formula & space group & case & functional & theoretical E$_{gap}$ [eV] & experiment \\
\hline
RbPbPO$_{4}$ & P2$_{1}$/m & - & HSE06 hybrid DFT & 4.84 & - \\
Mg$_{2}$NiBr$_{6}$ & C2/m & - & HSE06 hybrid DFT & 3.67 & - \\
ScGaZnO$_{4}$ & R3m & (0001) biaxial strain, ε = +0.75% & HSE06 hybrid DFT & 4.23 & - \\
ThScAu$_{2}$InSn & P3m1 & - & HSE06 hybrid DFT & 0.00 & - \\
Ca$_{15}$PoS$_{14}$ & P6$_{3}$/mmc & - & HSE06 hybrid DFT & 0.88 & - \\
Na$_{3}$AlAs$_{2}$ & Ibam & - & HSE06 hybrid DFT & 1.72 & - \\
KLuSe$_{2}$ & R-3m & - & HSE06 hybrid DFT & 2.78 & - \\
Na$_{2}$CrNpO$_{6}$ & P2$_{1}$/c & - & r2SCAN+U & 0.57 & - \\
Sr3CaBr8 & I4/mmm & -1.5% uniaxial strain along [001] & r2SCAN meta-GGA & 4.61 & - \\
C16H9NO2S & P-1 & - & HSE06 hybrid DFT & 2.96 & - \\
Y$_{2}$CuS$_{4}$ & P2$_{1}$/c & - & HSE06 hybrid DFT & 2.69 & - \\
Cd$_{32}$SnSe$_{23}$S$_{8}$ & Cm & spin polarization neglected & HSEsol & 0.72 & - \\
AgPd$_{3}$F$_{9}$ & C2/c & - & HSE06 hybrid DFT & 0.47 & - \\
Sr$_{2}$Pt$_{3}$GaSi$_{4}$ & P-4m2 & - & r2SCAN meta-GGA & 0.00 & - \\
Cs$_{2}$KAt$_{3}$ & P-3m1 & - & LDA (VWN) & 2.79 & - \\
Mg3Cu3P4 & P-43m & - & DFT-LDA & 0.00 & - \\
RbPbTaS$_{4}$ & P2$_{1}$/m & - & HSE06 hybrid DFT & 3.30 & - \\
GeTe$_{2}$ & I4$_{1}$/acd & - & HSE06 hybrid DFT & 1.26 & GeTe2 (phase not stated): optical gap 0.7 eV (film, crystallised by annealing at 200 C, 100 nm thick, Tauc plot) \\
HgO & I4/m & - & HSE06 hybrid DFT & 1.90 & HgO (montroydite, Pnma): band gap 1.9 eV \\
Sr$_{6}$SeS$_{5}$ & C2/m & - & HSE06 hybrid DFT & 3.35 & - \\
Na$_{5}$U$_{2}$Cl$_{12}$ & P-1 & - & HSE06 hybrid DFT & 0.15 & - \\
CaZrV2O8 & I-4m2 & - & HSE06 hybrid DFT & 3.98 & - \\
CsInF$_{2}$Cl$_{2}$ & P4/mmm & - & HSE06 hybrid DFT & 5.03 & - \\
BaMgPdGa2 & Imm2 & - & r2SCAN meta-GGA & 0.00 & - \\